When manganese orthotellurate (R-3, rhombohedral) is calculated with PBEsol+DMFT at 600 K, the magnetic-ion PDOS normalized to the total DOS at the poorer DMFT gap edge (0 when the gap is absent or determined by a wide band) is 0.0 % and the mean persistent Mn moment (DMFT) is 4.9 μB.
When Co2SeI2 (I-4m2, tetragonal) (double counting: following, kelvin: 600) is calculated with PBEsol+DMFT at 600 K, the magnetic-ion PDOS normalized to the total DOS at the poorer DMFT gap edge (0 when the gap is absent or determined by a wide band) is 67 %.
When manganese(III) oxide (Fdd2, orthorhombic) (double counting: following, kelvin: 600) is calculated with PBEsol+DMFT at 600 K, the magnetic-ion PDOS normalized to the total DOS at the poorer DMFT gap edge (0 when the gap is absent or determined by a wide band) is 66 %.
We ran PBEsol+DMFT at 600 K with a fixed double counting on Mo2FeB (Cmcm, orthorhombic) (double counting: fixed, kelvin: 600) and found that its magnetic-ion PDOS normalized to the total DOS at the poorer DMFT gap edge (0 when the gap is absent or determined by a wide band) is 0.0 %.
We ran PBEsol+DMFT at 600 K on Li2FeTe2 (Ibam, orthorhombic) (double counting: following, kelvin: 600) and found that its magnetic-ion PDOS normalized to the total DOS at the poorer DMFT gap edge (0 when the gap is absent or determined by a wide band) is 67 %.
We ran PBEsol+DMFT at 600 K with a fixed double counting on Cr3GeN (Cmcm, orthorhombic) (double counting: fixed, kelvin: 600) and found that its magnetic-ion PDOS normalized to the total DOS at the poorer DMFT gap edge (0 when the gap is absent or determined by a wide band) is 0.0 %.
We ran PBEsol+DMFT at 600 K with a fixed double counting on NiCo2FeSe4 (I-42m, tetragonal) (double counting: fixed, kelvin: 600) and found that its magnetic-ion PDOS normalized to the total DOS at the poorer DMFT gap edge (0 when the gap is absent or determined by a wide band) is 0.0 %.
We ran PBEsol+DMFT at 600 K on SrMn2O4 (C222_1, orthorhombic) (double counting: following, kelvin: 600) and found that its magnetic-ion PDOS normalized to the total DOS at the poorer DMFT gap edge (0 when the gap is absent or determined by a wide band) is 66 %.
We ran PBEsol+DMFT at 600 K with a fixed double counting on Li10Mn8Ni9Ge9 (I-4m2) (double counting: fixed, kelvin: 600) and found that its magnetic-ion PDOS normalized to the total DOS at the poorer DMFT gap edge (0 when the gap is absent or determined by a wide band) is 0.0 %.
When VCrIr6 (Fm-3m, cubic) (double counting: fixed, kelvin: 600) is calculated with PBEsol+DMFT at 600 K with a fixed double counting, the magnetic-ion PDOS normalized to the total DOS at the poorer DMFT gap edge (0 when the gap is absent or determined by a wide band) is 0.0 %.
When Ti2Mn3Ge3O (P6_3/mcm, hexagonal) (double counting: fixed, kelvin: 600) is calculated with PBEsol+DMFT at 600 K with a fixed double counting, the magnetic-ion PDOS normalized to the total DOS at the poorer DMFT gap edge (0 when the gap is absent or determined by a wide band) is 0.0 %.
We ran PBEsol+DMFT at 600 K on 1T-vanadium diiodide (double counting: following, kelvin: 600) and found that its magnetic-ion PDOS normalized to the total DOS at the poorer DMFT gap edge (0 when the gap is absent or determined by a wide band) is 82 %.
We ran PBEsol+DMFT at 600 K with J = 1 eV and a fixed double counting on quadruple perovskite CaCu3Fe4O12 (Im-3, cubic) (j: 1.0, double counting: fixed, kelvin: 600) and found that its magnetic-ion PDOS normalized to the total DOS at the poorer DMFT gap edge (0 when the gap is absent or determined by a wide band) is 0.0 %.
When Co2PdBe2 (I4/mmm, tetragonal) (double counting: fixed, kelvin: 600) is calculated with PBEsol+DMFT at 600 K with a fixed double counting, the magnetic-ion PDOS normalized to the total DOS at the poorer DMFT gap edge (0 when the gap is absent or determined by a wide band) is 0.0 %.
We ran PBEsol+DMFT at 600 K with a fixed double counting on LaMn2Si2 (I4/mmm, tetragonal) (double counting: fixed, kelvin: 600) and found that its magnetic-ion PDOS normalized to the total DOS at the poorer DMFT gap edge (0 when the gap is absent or determined by a wide band) is 0.0 %.
We ran PBEsol+DMFT at 600 K with a fixed double counting on Ni3Cu (R-3m) (double counting: fixed, kelvin: 600) and found that its magnetic-ion PDOS normalized to the total DOS at the poorer DMFT gap edge (0 when the gap is absent or determined by a wide band) is 0.0 %.